formula	space group	case	theory	remark	result
MgAl2TeS6	C2/c	-	r²SCAN	-	ratio of bulk to shear moduli (K/G) 1.96; compressional wave velocity 5.45 km/s; transverse sound velocity 3.00 km/s; vm 3.35 km/s; Debye characteristic temperature 358 K; minimum phonon thermal conductivity 0.82 W/m·K
AcNiRuO6	P312	-	r²SCAN+U	-	separation of the two highest valence bands in the VBM spin channel 0.06 eV
Ta3Pt4C	P63/m	-	r²SCAN	the magnetic order is undecided	maximum on-site magnetic moment 0.14 Bohr magnetons; saturation magnetisation μ_0M_s 0.12 T; modulus of the electron spin polarization P(EF) 4 %
beta-silicon nitride	-	P–Hf complex (P_Si–Hf_Si)	HSE	-	binding energy Eb (Hf_Si (q = 0) + P_Si (q = +1) -> (Hf_Si-P_Si) (q = +1), positive means attraction) 0.26 eV; binding energy Eb (Hf_Si (q = 0) + P_Si (q = -1) -> (Hf_Si-P_Si) (q = -1), positive means attraction) 0.92 eV
ordered In0.2Al0.4Ga0.4P0.6As0.4	Cm	-	vdW-DF	-	calculated band gap 1.62 eV
hafnium molybdenum phosphide (HfMoP)	P-62m	-	PBEsol + spin-orbit coupling	-	EPC constant λ 0.24; Σλ_ν/λ for the three lowest phonon branches (ν = 1–3) 16 %; critical temperature for superconductivity 0.00 K; superconducting Tc from anisotropic theory 0.00 K; phonon-enhanced Sommerfeld coefficient 3.2 mJ/(K² mol of formula units); N(EF) for both spins 0.36 per eV per atom
Ca-La-Mg compound CaLaMg	P4/nmm	-	r²SCAN+rVV10	-	shear modulus 17 GPa; Young's modulus E 42 GPa
Co-Ni-Cu compound Co4Ni3Cu	P2/m	-	r²SCAN	-	DOS near EF (about ±0.2 eV) 0.785 states/eV per atom; spin polarization ratio near the Fermi energy -64.53 %; maximum spin magnetic moment on a single atom 1.931 Bohr magnetons